Computed values

[SCAN] lanthanum yttrium scandium oxide LaY4ScO9 [Cm, #8] (remark: doubtful): hole conductivity effective mass (directional harmonic mean) = 3.990 mₑ
[LAK] KLi2VO4 [I-42m] (remark: doubtful): hole conductivity effective mass (directional harmonic mean) = 2.985 mₑ
[mBJ] NaZnAsO4 (sodium zinc arsenate) [I-4, #82] (remark: doubtful): hole conductivity effective mass (directional harmonic mean) = 4.325 mₑ
[r2SCAN meta-GGA] Li2CS3 [P21/m]: hole conductivity effective mass (directional harmonic mean) = 1.455 mₑ
[r2SCAN+rVV10] Ga3AlSbP3 [Pm, #6]: hole conductivity effective mass (directional harmonic mean) = 0.217 mₑ
[DFT (PBEsol)] MgAg2SiTe4 [I-42m, #121], uniaxial strain ε = -0.5% along [110]: hole conductivity effective mass (directional harmonic mean) = 0.212 mₑ, energy difference ΔE with respect to the unstrained lattice = 0.100 meV per atom, uniaxial stress σ (positive in tension) = -0.203 GPa
[vdW-DF-C09] Hf2SnS4Se2 [Cm, #8]: hole conductivity effective mass (directional harmonic mean) = 0.922 mₑ
[r2SCAN meta-GGA] LaYCu2O2Te2 [P4mm]: hole conductivity effective mass (directional harmonic mean) = 0.466 mₑ
[r2SCAN meta-GGA] rubidium cadmium zinc fluoride Rb2CdZnF6 [Fm-3m, #225] (remark: doubtful): hole conductivity effective mass (directional harmonic mean) = 1.093 mₑ
[r2SCAN meta-GGA] ZnPb3Te4 [R3m]: hole conductivity effective mass (directional harmonic mean) = 0.455 mₑ
[TM] BeMg3Se2Te2 [Pmm2, #25] (remark: doubtful): hole conductivity effective mass (directional harmonic mean) = 0.697 mₑ
[DFT (PBEsol)] lithium lanthanum scandium telluride Li2LaScTe4 [P2/m, #10]: hole conductivity effective mass (directional harmonic mean) = 0.451 mₑ, Hill shear modulus = 20.03 GPa, modulus of elasticity (Hill average) = 50.64 GPa, Poisson's ratio (Hill) = 0.264, polycrystalline P-wave velocity = 3.430 km s⁻¹
[r2SCAN meta-GGA] lithium silver carbide LiAgC2 [P-6m2, #187]: hole conductivity effective mass (directional harmonic mean) = 1.296 mₑ
[r2SCAN meta-GGA] Mg3Y2LuN3O3 [C2/m, #12], cell parameters taken from Mg3LuSc2N3O3: hole conductivity effective mass (directional harmonic mean) = 0.296 mₑ, Hill shear modulus = 161.1 GPa, modulus of elasticity (Hill average) = 400.6 GPa, Poisson's ratio (Hill) = 0.243, polycrystalline P-wave velocity = 8.558 km s⁻¹
[DFT (PBEsol)] Mg2ZnGe2O7 [P-421m, #113] (remark: doubtful): hole conductivity effective mass (directional harmonic mean) = 2.796 mₑ
[DFT-LDA] Ag2SnCdCl6 [R3] (remark: doubtful): hole conductivity effective mass (directional harmonic mean) = 1.450 mₑ
[BEEF-vdW] Cu4Zn2SiGeS8 [Pm, #6]: hole conductivity effective mass (directional harmonic mean) = 0.652 mₑ
[r2SCAN meta-GGA] beta-gallium sesquiselenide, under +3.6% shear between [100] and [010]: hole conductivity effective mass (directional harmonic mean) = 0.403 mₑ, energy difference ΔE with respect to the unstrained lattice = 2.629 meV per atom, shear stress component = 0.924 GPa
[DFT-LDA] Sr2TaNO3 [Cmcm] (remark: doubtful): hole conductivity effective mass (directional harmonic mean) = 0.426 mₑ
[DFT (PBEsol)] magnesium silver chloride MgAgCl3 [R-3, #148] (remark: doubtful): hole conductivity effective mass (directional harmonic mean) = 1.889 mₑ
[r2SCAN meta-GGA] Sr2SnS3 [C2/c] (remark: doubtful): hole conductivity effective mass (directional harmonic mean) = 0.562 mₑ
[AK13] indium gallium arsenide In5Ga2As7 [I-4m2, #119]: hole conductivity effective mass (directional harmonic mean) = 0.123 mₑ
[DFT-LDA] NiAs-type magnesium telluride: hole conductivity effective mass (directional harmonic mean) = 0.281 mₑ
[r2SCAN meta-GGA] calcium scandium oxide Ca3Sc4O9 [R-3, #148]: hole conductivity effective mass (directional harmonic mean) = 1.184 mₑ
[DFT-LDA] ordered AlSe0.5S0.5 [P21/m, #11], cell parameters taken from Ga2SeS: hole conductivity effective mass (directional harmonic mean) = 0.439 mₑ
[r2SCAN+D3(BJ)] LuNbO4 [F-43m] (remark: doubtful): hole conductivity effective mass (directional harmonic mean) = 2.017 mₑ
[DFT-LDA] sodium indium chloride Na3InCl6 [R-3, #148] (remark: doubtful): hole conductivity effective mass (directional harmonic mean) = 2.824 mₑ
[r2SCAN meta-GGA] Hf3PtS3Se5 [P3m1, #156]: hole conductivity effective mass (directional harmonic mean) = 0.287 mₑ
[DFT (PBEsol)] PbMg3SeTe3 [Pmm2, #25]: hole conductivity effective mass (directional harmonic mean) = 0.702 mₑ
[r2SCAN meta-GGA] Li14P2N6O3 [P-3, #147], (0001)-plane biaxial strain: -1.2% (remark: doubtful): hole conductivity effective mass (directional harmonic mean) = 2.317 mₑ
[rVV10] ScOI (scandium oxyiodide) [C2/m, #12]: hole conductivity effective mass (directional harmonic mean) = 0.713 mₑ, Hill shear modulus = 19.01 GPa, modulus of elasticity (Hill average) = 49.04 GPa, Poisson's ratio (Hill) = 0.290
[r2SCAN+rVV10] GeBi2S4 [R-3m], sheet, 1 layer: hole conductivity effective mass (directional harmonic mean) = 0.989 mₑ